First-principles data

LaIrCuGe2 (I-4m2) by DFT (r2SCAN) => CIELAB lightness L* 71, colour parameter a* 2, b* 0.00, C* 3
CaLaRu2Ge2 (P4mm) by DFT (r2SCAN) => CIELAB lightness L* 75, colour parameter a* 3, b* 6, C* 7
La2IrAu3Al4 (P-4m2) by DFT (r2SCAN) => CIELAB lightness L* 76, colour parameter a* 0.00, b* -1, C* 1
Hf5NbRh4 (P4/mmm) by DFT (r2SCAN) => CIELAB lightness L* 76, colour parameter a* 4, b* 11, C* 12
Y3PdCu2 (P4/mmm) by DFT (r2SCAN) => CIELAB lightness L* 72, colour parameter a* 4, b* 17, C* 17
RhPtP (F-43m) by DFT (r2SCAN) => CIELAB lightness L* 78, colour parameter a* -7, b* 14, C* 16
CaGa8 (I4/mmm) by DFT (r2SCAN) => CIELAB lightness L* 93, colour parameter a* 0.00, b* -1, C* 1
Sc3Ag4Zn4 (Immm) by DFT (r2SCAN) => CIELAB lightness L* 80, colour parameter a* 2, b* 9, C* 9
TiPd2Bi (P4/mmm) by DFT (r2SCAN) => CIELAB lightness L* 81, colour parameter a* 0.00, b* 7, C* 7
Y4SiAsS2 (P2/m) by DFT (r2SCAN) => CIELAB lightness L* 63, colour parameter a* 1, b* 2, C* 2
LaW2Ge2C (P4/mmm) by DFT (r2SCAN) => CIELAB lightness L* 77, colour parameter a* -5, b* 10, C* 11
YMgAu2Al2 (P-3m1) by DFT (r2SCAN) => CIELAB lightness L* 72, colour parameter a* 10, b* -5, C* 11